compound, space group, system, functional, remark, result
SrZn₂O₃, #36, "bands: hse06, direction: fastest, kelvin: 300, field: 100, length: 50, height: 1.37", "ensemble Monte Carlo (on r²SCAN's valleys corrected by HSE06, with an input set by hand)", with an input chosen by hand, maximum electron drift velocity 2.00 10⁷ cm/s; applied field needed to bring electrons to 90% of their highest drift velocity 280 kV/cm; electron peak-velocity field 370 kV/cm; drop in electron drift velocity from its peak to its value at twice the peak field 33 %; drift velocity of electrons in an electric field of 100 kV/cm 0.98 10⁷ cm/s; average electron energy at 100 kV/cm 0.053 eV
ZrRh2In2, P-3m1, -, r2SCAN, -, V/N 19.5 Å3/atom
NiZrF₆, #225, "(001) in-plane biaxial strain of +1.5%, no out-of-plane cell relaxation", r2SCAN, -, largest local spin magnetic moment μ_spin 1.788 μ_B; ΔE vs. the undeformed cell 5.312 meV/atom; ⟨σ∥⟩ (tension positive) 3.382 GPa
Ca₂CuF₈, #12, "(0 1 0) surface plane, outermost layer 2 F, subsurface Ca₂CuF₄", r2SCAN, -, tensile surface stress τ averaged over in-plane directions 0.6 N/m
SrPb₂SnTe₄, #10, -, SevenNet-l3i5 (machine-learned potential), -, formation energy -0.71 eV per atom
Ga₂Al₂Sb₃As, #115, -, r²SCANh, -, formation energy -0.35 eV per atom
zinc-blende InSb, F-43m, "Co on In's site, in the growth that favours it most", r²SCAN+rVV10 with HSE06 band edges, further charges may be stable, formation energy (EF = Eg/2) 1.39 eV
film of cubic Ir(100) on orthorhombic SrHfO₃(101), -, -, r²SCAN+rVV10, -, d_min (film–substrate) 2.09 Å; interfacial dipole 1.65 eV
Fe₅Al₃, #65, -, LDA, -, density of electronic states g(E) within roughly 0.4 eV on either side of the Fermi level 1.022 states/eV per atom; DOS spin polarization near EF -12.10 %; largest local spin magnetic moment μ_spin 1.939 μ_B; E_MAE (easy axis > 0) -0.013 meV/atom; magnetocrystalline anisotropy energy per unit volume (positive values favor an easy axis) -0.196 MJ/m³; orbital moment m_orb of the most strongly magnetic element 0.024 μ_B
LiCr2Re2F15, P6322, (0001) surface, r²SCAN+U, -, valence band maximum below the vacuum level 5.49 eV
C11b WSi₂, -, -, r2SCAN, -, Δa/a (%) per 1% ΔV/V 0.36; percent change in lattice parameter c per 1% change in volume 0.28
L12 Ni₃Mn, #221, in the Ni₃Pd lattice, PBEsol, without LO-TO splitting, highest phonon wavenumber at q = 0 (without LO–TO splitting) 258 cm⁻¹